Computed values

* La2AlVO6 (P21/c): r²SCAN+U and HSE06 static dielectric constant 25.6
* hafnium oxide with an AlBa metal gate: r²SCAN with HSE06 band edges (remark: a learned potential made the glass; doubtful) hole barrier 4.631 eV
* Ag₂CdSnS₄ (silver cadmium tin sulfide) (I4̄2m, #121): r²SCAN+rVV10 and r²SCAN (remark: signs depend on the cell's orientation) piezoelectric strain coefficient (d14) -21.4 pC/N, piezoelectric strain coefficient (d36) -13.5 pC/N
* P-3m1 PtSe2(0001) on F-43m GaAs(110): r²SCAN+rVV10 shortest distance across 3.22 Å, interface dipole 0.26 eV
* RbBaFe₂Cl₈ (rubidium barium iron chloride) (C2/m, #12): r²SCAN+U+rVV10 site moments (Fe) 3.72 μB
* Ag-Ga compound AgGa₃ (R3̄m, #166), (101̄4) slab: DFT (r2SCAN) surface energy 0.49 J/m2
* RbNaCa2Nb4O13 (P4/mmm): hybrid DFT (HSE06) calculated least direct gap 3.65 eV, calculated band gap with spin-orbit coupling 3.01 eV
* half-Heusler LaPdBi: r²SCAN shifted to the HSE06 gap + SOC direct absorption at 589 nm 45 per μm, efficiency of an ideal solar cell 0.5 μm thick by direct absorption 3.0 %
* Rh-doped Ta at 400 K: DFT (r2SCAN) free energy of segregation to grain boundaries -0.335 eV, segregation energy at the deepest site -0.275 eV, volume added per dissolved atom -5.651 Å³
* NbVTa2 (Fm-3m): MACE-MPA-0 (machine-learned potential) lowest optical phonon at the zone centre (negative if imaginary) 110.2 cm⁻¹
* ordered Mg₀.₅Zn₀.₅Te (Pmc2₁, #26): MS0 calculated band gap 2.05 eV
* rock-salt MgS (Fm3̄m, #225): DFT (r2SCAN) Frohlich coupling (hole) 2.4, Frohlich coupling (electron) 1.3
* C14H14MnN10 (P21/c): r²SCAN+rVV10 field gradient Vzz (Mn) 1.36 ×10²¹ V/m², field gradient's asymmetry (Mn) 0.60, quadrupole coupling size (Mn) 10.9 MHz, highest NQR line (Mn) 3.07 MHz
* K3Ta2S11 (C2/c), (001) surface, ending in S (out of KS2) over KS (out of KS2) and K: r²SCAN+rVV10 outer atoms move out from slab middle (S) 0.00 Å
* Cs₂ZnFe₃F₁₂ (cesium zinc iron fluoride) (C2/m, #12): hybrid DFT (HSE06) sizes of the largest moments within atomic spheres (Fe) 4.10 μB, sizes of the largest moments within atomic spheres (F) 0.12 μB
* Ti₂MnNi₂CoAl₂ (P4̄m2, #115), at the lattice parameters of Ti₂MnRh₂CoAl₂: HISS calculated band gap 0.00 eV
* NaCl-type CdS, +1% equibiaxial strain in (110): rVV10 lowest optical phonon at the zone centre (negative if imaginary) 103.2 cm⁻¹
* Ti-Bi compound Ti₇Bi (I4/mmm, #139): DFT (r2SCAN) formation energy -0.06 eV/atom
* C12H8Br2CoN4 (P-1): r²SCAN+rVV10 shifted to the HSE06 gap refractive index at 589 nm (at 8° from a) 1.65, refractive index at 589 nm (nearly perpendicular to the ac plane) 1.93, refractive index at 589 nm (nearly perpendicular to the ab plane) 1.97
* alpha-Al₂O₃ (R3̄c, #167), C_{Al}-Zn_{Al}: DFT (r2SCAN) (remark: C_Al–Zn_Al(-3) has rearranged away from the named sites; the host may rearrange around C_Al–Zn_Al(-3); C_Al–Zn_Al(-6) has rearranged away from the named sites; the host may rearrange around C_Al–Zn_Al(-6); C_Al–Zn_Al(-6) may not be converged) transition level above valence band (-3/-6) 5.98 eV
* KBi₂NbO₆ (potassium bismuth niobium oxide) (C2/m, #12): DFT (r2SCAN) calculated band gap 3.29 eV
* pyrite-type CdO₂, conduction-band electrons: r²SCAN + SOC Seebeck coefficient at 600 K (doping 1e+18 per cm³) -767 μV/K, Seebeck coefficient at 600 K (doping 1e+19 per cm³) -569 μV/K, Seebeck coefficient at 600 K (doping 1e+20 per cm³) -370 μV/K, Seebeck coefficient at 600 K (doping 1e+21 per cm³) -166 μV/K
* TaRuAs (tantalum ruthenium arsenide) (Pnma, #62): DFT (r2SCAN) nearest neighbours (Ru–As) 2.43 Å, nearest neighbours (Ta–As) 2.68 Å
* BaCaNH (P6₃mc, #186), -1.2% uniaxial strain parallel to [0001]: DFT (LDA) calculated smallest direct gap 1.864 eV